DFT results

La2Ti3VO10 in I-4m2 by r²SCAN -> volume per atom 11.6 Å^3/atom
Ti4VGa3 in I4/mmm by r²SCAN (remark: metallic, and in good metals electrons carry most of the heat) -> Pugh ratio (K/G) 2.40, longitudinal wave velocity 5.89 km s⁻¹, speed of sound (transverse waves) 3.05 km s⁻¹, mean sound velocity vm 3.41 km s⁻¹, θ_Debye 409 K, κL,min 1.1 W/m·K
Ca2LaTaO6 in R-3 by HSE -> calculated band gap Eg 5.35 eV
RbKSe5 in Cm, neutral Se vacancy (5-fold site), 28-atom cell, from the pure elements by r2SCAN+D3(BJ) -> E_form 0.54 eV
Ba3Hf2TiO9 in P-3m1, electrons by r2SCAN + spin-orbit coupling -> Seebeck coefficient α for a doping density of 1e+18/cm³ at 600 K -723 μV K⁻¹, Seebeck coefficient α for a doping density of 1e+19/cm³ at 600 K -525 μV K⁻¹, Seebeck coefficient α for a doping density of 1e+20/cm³ at 600 K -330 μV K⁻¹, Seebeck coefficient α for a doping density of 1e+21/cm³ at 600 K -151 μV K⁻¹
BaSrCa2Rh in P4/mmm by r²SCAN -> absolute value of eQV_zz/h at the calcium nucleus 4.07 MHz, Ca NQR frequency ν_NQR (highest line) 0.872 MHz
TiGe in Cmcm by r²SCAN -> formation enthalpy -0.62 eV per atom
Sc6P2S in P21/c by r²SCAN -> R(450 nm) 33 %, R(550 nm) 37 %, R(633 nm) 39 %, R(650 nm) 39 %
HfN(100) [Fm-3m] on CaWO4(001) [I41/a] by r2SCAN+rVV10 with HSE06 band edges (remark: this method failed a lab check: a barrier's change between two metals on one substrate) -> electron barrier height 0.515 eV, hole barrier height 5.07 eV
La2Pd4GaSn in P-3m1 by r²SCAN -> real part of the dielectric function at 633 nm -3.0, imaginary part of the relative permittivity at 633 nm 8.0
ZnInSnS4 in Imma by r²SCAN -> Im ε_inter at ħω = 0.5 eV 0.20, Im ε_inter at ħω = 0.75 eV 0.01, Im ε_inter at ħω = 1 eV 0.15, Im ε_inter at ħω = 1.25 eV 0.86, Im ε_inter at ħω = 1.5 eV 1.2, Im ε_inter at ħω = 2 eV 0.88
WMnCoGa in I4/mmm by AM05 -> DOS near EF (about ±0.4 eV) 0.824 states/eV per atom
MgScZr in I4mm by r²SCAN -> Debye temperature (elastic) 355.4 K
Ba2Pt3AgSn4 in P-4m2, neutral Sn vacancy (site 3 of 3), 30-atom cell, from the pure elements by PET-OMat-S (machine-learned potential) -> E_form 1.18 eV
BiInO2 in P63/mmc by r²SCAN -> mean net atomic charge of Bi from Bader analysis 0.66 e, mean net atomic charge of In from Bader analysis 1.91 e, mean net atomic charge of O from Bader analysis -1.29 e
Hf6Po2S in P-3m1 by r²SCAN -> volume per atom 22.8 Å^3/atom